Within PBEsol, MgZnO2 (I41/amd) is found to have a conventional cell volume of 152.6 Å³ and a number of formula units Z of 4. tetragonal Ti2CeSr2O7 (I4/mmm, tetragonal) was studied in r²SCAN+rVV10, where its unit cell volume (24 atoms) equals 307.9 Å³. Within optB88-vdW, AuN2Te (P-1) is found to have a volume of the conventional unit cell (Z = 2) of 213.5 Å³. rhombohedral Na2ZrO6H6 (R-3, rhombohedral) was studied in r²SCAN+rVV10, where its cell volume (hexagonal axes, 45 atoms) equals 427.9 Å³ and its volume per atom equals 9.510 Å³. Within r²SCAN+rVV10, hexagonal Mo2TiSe2Te4 (P-6m2, hexagonal) is found to have a unit cell volume of 228.4 Å³ and a number of atoms in the cell of 9. monoclinic Rh2PaLu (P21/m, monoclinic) was studied in r2SCAN, where its cell volume V (Z = 2) equals 165.4 Å³. inverse perovskite PbSr3O was studied in PBE+D3(BJ), where its unit cell volume equals 139.3 Å³, its number of formula units Z equals 1 and its volume per atom equals 27.86 Å³. AuCu7 (Fm-3m) was studied in PET-OMat-S (machine-learned potential), where its volume of the unit cell equals 405.4 Å³, its number of formula units Z equals 4 and its volume per atom equals 12.67 Å³. Within PBEsol, trigonal FeSb2O6 (P-31c, trigonal) is found to have a volume of the unit cell (18 atoms) of 205.8 Å³ and a volume per atom of 11.43 Å³. rhombohedral Rh3Y (R-3m, rhombohedral) was studied in r2SCAN, where its unit cell volume (hexagonal axes) equals 616.0 Å³ and its number of atoms in the cell equals 36. tetragonal Ga2AgLiSe4 (I-42m, tetragonal) was studied in BEEF-vdW, where its unit cell volume (16 atoms) equals 402.1 Å³ and its volume per atom equals 25.13 Å³. monoclinic SrLi2As2 (P21/m, monoclinic) was studied in r²SCAN+rVV10, where its conventional cell volume (10 atoms) equals 204.4 Å³. Within WC, rhombohedral PbSrNa2Cl6 (R3, rhombohedral) is found to have a cell volume (hexagonal axes, Z = 3) of 858.2 Å³. Within HSE06, orthorhombic In2TeSe (Fmmm, orthorhombic) is found to have a cell volume of 993.8 Å³ and a number of formula units Z of 8. monoclinic BiSn2AgNi3 (Cm, monoclinic) was studied in r2SCAN, where its volume of the conventional unit cell equals 250.2 Å³ and its number of atoms in the cell equals 14. Within PBE, tetragonal Co6TaNb (P4/mmm, tetragonal) is found to have a unit cell volume of 96.35 Å³, a number of formula units Z of 1 and a volume per atom of 12.04 Å³. Within PET-OMAD-S+D3(BJ) (machine-learned potential), triclinic ordered Hf0.5Ti0.5SSe (P1, triclinic) is found to have a unit cell volume of 118.2 Å³ and a number of atoms in the cell of 6. Within PBEsol, orthorhombic GeSi5C5Sn (Pmm2, orthorhombic) is found to have a volume of the conventional unit cell (12 atoms) of 150.4 Å³ and a volume per atom of 12.54 Å³. Within PET-OMAD-S+D3(BJ) (machine-learned potential), tetragonal GaInCu2Te4 (I-4, tetragonal) is found to have a unit cell volume of 436.3 Å³ and a number of formula units Z of 2. rhombohedral ZnCu3Mg2 (R-3m, rhombohedral) was studied in MACE-MPA-0 (machine-learned potential), where its cell volume V (hexagonal axes) equals 269.8 Å³, its number of atoms in the cell equals 18 and its volume per atom equals 14.99 Å³. Within PBEsol, orthorhombic Sn2NiAg5 (Pmmn, orthorhombic) is found to have a unit cell volume of 274.5 Å³ and a number of atoms in the cell of 16. tetragonal Pb2BeMgAs4 (I-4, tetragonal) was studied in PBEsol, where its cell volume V equals 412.7 Å³ and its number of atoms in the cell equals 16. fcc elemental rhodium was studied in PBE, where its unit cell volume (4 atoms) equals 56.15 Å³. Within r²SCAN+rVV10, orthorhombic ordered AgGa0.5Al0.5S2 (Fmm2, orthorhombic) is found to have a conventional cell volume of 672.9 Å³ and a number of atoms in the cell of 32. Within rMS-RPBEl, cubic Ni4MnY (F-43m, cubic) is found to have a unit cell volume of 329.2 Å³ and a number of atoms in the cell of 24. Within PET-MAD-S 1.6 (machine-learned potential), Rb2N2F (C2/m) is found to have a unit-cell volume of 214.6 Å³ and a number of atoms in the cell of 10. Within PBEsol, SrCaPtAu (F-43m) is found to have a volume of the unit cell of 373.2 Å³ and a number of atoms in the cell of 16. Within PBE0, trigonal Ga8In3GdF36 (P-3m1, trigonal) is found to have a unit-cell volume (48 atoms) of 722.9 Å³ and a volume per atom of 15.06 Å³. orthorhombic BiNi4Hf4Sb3 (Fmm2, orthorhombic) was studied in r²SCAN+D3(BJ), where its unit cell volume (48 atoms) equals 997.9 Å³. Within rev-vdW-DF2, MgSnO2 (I4mm) is found to have a unit cell volume of 137.9 Å³ and a number of formula units Z of 2. Within PBE, Heusler Ni2MnGe (Fm-3m) is found to have a volume of the conventional unit cell (Z = 4) of 195.7 Å³. tetragonal Cu4Nd3Li9 (P4/mmm, tetragonal) was studied in r2SCAN, where its volume of the unit cell (Z = 1) equals 327.8 Å³.